When spinel cadmium indate (temperature: 300) is calculated with Boltzmann equation in r2SCAN, the r²SCAN-calculated mean κ$_{ph}$ at 300 K is 16.56 W/m-K, the lattice contribution to the thermal conductivity along the least conducting axis at 300 K, calculated by solving the BTE with the r²SCAN functional is 16.56 W/m-K, the anisotropy factor κ$_{lat}$(max)/κ$_{lat}$(min) at T = 300 K from the BTE with the r2SCAN meta-GGA is 1.00, the ⟨Γ/ω⟩ (phonon BTE, r2SCAN, 300 K) is 1.42 % and the r2SCAN BTE coherent share of κ$_{lat}$ at 300 K is 3.22 %.